DFT results

AM05 run on La3SnO (Pm-3m), -1.6% biaxial strain in the (001) plane finished: density of states within about 0.2 eV of the Fermi level = 0.945 states/eV per atom, energy relative to the unstrained cell = 6.796 meV/atom, mean in-plane stress, positive in tension = -2.734 GPa
MGGAC run on NbNi₃ (P6₃/mmc, hexagonal) finished: density of states within about 0.2 eV of the Fermi level = 0.533 states/eV per atom
PBEsol run on CrB-type NbB (Cmcm, orthorhombic), +3% biaxial strain parallel to (010) finished: density of states within about 0.2 eV of the Fermi level = 0.234 states/eV per atom, mean Fermi velocity = 5.482 10⁵ m/s, energy relative to the unstrained cell = 37.59 meV/atom, mean in-plane stress, positive in tension = 17.21 GPa
r2SCAN run on RuCu₄Al₅ (C2/m, monoclinic) finished: density of states within about 0.2 eV of the Fermi level = 0.334 states/eV per atom, shear modulus (Hill average) = 73.16 GPa, Young's modulus (Hill average) = 185.9 GPa, Poisson's ratio (Hill average) = 0.271, longitudinal speed of sound in a polycrystal = 6.318 km/s, transverse speed of sound in a polycrystal = 3.543 km/s
BEEF-vdW run on MnCoPt₂Ni₂(0 0 1) surface (P2/m, monoclinic), d_slab = 6.3 Å finished: density of states within about 0.2 eV of the Fermi level = 0.711 states/eV per atom, spin polarisation near the Fermi level = -25.52 %, largest spin moment on one atom = 3.601 μB
LDA+SOC run on TiRuFeAl (F4̄3m, cubic) finished: density of states within about 0.2 eV of the Fermi level = 1.012 states/eV per atom, largest spin moment on one atom = 0.630 μB, largest orbital moment on one atom, in size = 0.042 μB
r2SCAN run on LaPd₂Ga(112̄0) surface (R3̄m, rhombohedral), d_slab = 8.8 Å finished: density of states within about 0.2 eV of the Fermi level = 0.641 states/eV per atom
PBEsol run on Y₂Rh₂In(0 1 0) surface (Immm, orthorhombic), d_slab = 5.8 Å finished: density of states within about 0.2 eV of the Fermi level = 0.765 states/eV per atom
HSE06 run on CsCl-type CdO finished: density of states within about 0.2 eV of the Fermi level = 0.175 states/eV per atom, mean Fermi velocity = 1.414 10⁵ m/s
HSE06 run on TiIr₂Al (Fm3̄m, cubic) finished: density of states within about 0.2 eV of the Fermi level = 0.740 states/eV per atom, mean Fermi velocity = 3.522 10⁵ m/s
vdW-DF-cx run on HfTaN(1 0 0) surface (P4/nmm, tetragonal), d_slab = 8.2 Å finished: density of states within about 0.2 eV of the Fermi level = 0.690 states/eV per atom
LDA run on IrPt₂(101̄0) surface (P3̄m1, trigonal), d_slab = 21.5 Å finished: density of states within about 0.2 eV of the Fermi level = 1.485 states/eV per atom
PBEsol run on MoPt₂Se₄Te₂ (P3̄m1, trigonal) finished: density of states within about 0.2 eV of the Fermi level = 0.494 states/eV per atom, largest spin moment on one atom = 0.000 μB
rVV10 run on ZrTi2Se6 (P-3m1), -3.6% uniaxial strain along [1-100] finished: density of states within about 0.2 eV of the Fermi level = 0.287 states/eV per atom, energy relative to the unstrained cell = 9.387 meV/atom, uniaxial stress, positive in tension = -3.583 GPa
WC run on HfCdZn4 (P4/mmm) finished: density of states within about 0.2 eV of the Fermi level = 0.312 states/eV per atom
mBEEF run on Ag3Cu4 (R-3m) finished: density of states within about 0.2 eV of the Fermi level = 0.274 states/eV per atom
PBEsol run on Zr₃V₂CN₄ (P3m1, trigonal) finished: density of states within about 0.2 eV of the Fermi level = 0.671 states/eV per atom, spin polarisation near the Fermi level = -6.88 %, largest spin moment on one atom = 0.198 μB
PBEsol run on Ti₃IrPdIn₃ (P6̄, hexagonal) finished: density of states within about 0.2 eV of the Fermi level = 0.784 states/eV per atom, shear modulus (Hill average) = 63.09 GPa, Young's modulus (Hill average) = 163.5 GPa, elastic constant C11 = 218.2 GPa, elastic constant C12 = 100.9 GPa, elastic constant C13 = 91.68 GPa
PBEsol+SOC run on TaAlGe (I4mm, tetragonal) finished: density of states within about 0.2 eV of the Fermi level = 0.824 states/eV per atom, mean Fermi velocity = 3.442 10⁵ m/s
HSE06 run on CaMgLaWO6 (Cm) finished: density of states within about 0.2 eV of the Fermi level = 0.252 states/eV per atom
r2SCAN run on Ti₂ZnSn (P4/mmm, tetragonal) finished: density of states within about 0.2 eV of the Fermi level = 0.679 states/eV per atom, mean Fermi velocity = 3.981 10⁵ m/s
r2SCAN run on Li₅Ga₄ (P3̄m1, trigonal) finished: density of states within about 0.2 eV of the Fermi level = 0.127 states/eV per atom
PBEsol run on D019 MoIr₃, under uniaxial strain of +3% in the [11̄00] direction, other dimensions fixed finished: density of states within about 0.2 eV of the Fermi level = 0.622 states/eV per atom, energy relative to the unstrained cell = 23.90 meV/atom, uniaxial stress, positive in tension = 17.51 GPa
TASK run on GdPd₃B (Pm3̄m, cubic) finished: density of states within about 0.2 eV of the Fermi level = 0.552 states/eV per atom, spin polarisation near the Fermi level = -1.45 %, largest spin moment on one atom = 6.803 μB
r2SCAN+SOC run on La₂InO₂ (I4/mmm, tetragonal), -0.8% biaxial strain parallel to (001) finished: density of states within about 0.2 eV of the Fermi level = 0.826 states/eV per atom, energy relative to the unstrained cell = 0.589 meV/atom, mean in-plane stress, positive in tension = -0.865 GPa
HISS+SOC run on La4CuIn3 (Pmm2), +1% uniaxial strain along [010] finished: density of states within about 0.2 eV of the Fermi level = 0.662 states/eV per atom
r2SCAN run on SrAuO2 (Cmmm) finished: density of states within about 0.2 eV of the Fermi level = 0.058 states/eV per atom, shear modulus (Hill average) = 37.78 GPa, Young's modulus (Hill average) = 100.7 GPa, Poisson's ratio (Hill average) = 0.333, longitudinal speed of sound in a polycrystal = 4.235 km/s, transverse speed of sound in a polycrystal = 2.119 km/s
r2SCAN run on Ba₂SrZn₂Ga₂(112̄0) surface (R3̄m, rhombohedral), d_slab = 11.2 Å finished: density of states within about 0.2 eV of the Fermi level = 0.778 states/eV per atom
SG4 run on HfZrCuSi₄, (001)-oriented slab, roughly 7 angstroms thick, using the ordered phase's crystallographic axes finished: density of states within about 0.2 eV of the Fermi level = 0.445 states/eV per atom
PBEsol run on NiAgCu₃(112̄0) surface (R3m, rhombohedral), d_slab = 6.5 Å finished: density of states within about 0.2 eV of the Fermi level = 0.571 states/eV per atom, spin polarisation near the Fermi level = -21.17 %, largest spin moment on one atom = 0.412 μB
LDA run on Sc₄FeAl₃ (P4/mmm, tetragonal), +2.4% biaxial strain parallel to (001) finished: density of states within about 0.2 eV of the Fermi level = 0.462 states/eV per atom
AM05 run on CaPtGeSi₂ (I4mm, tetragonal) finished: density of states within about 0.2 eV of the Fermi level = 0.272 states/eV per atom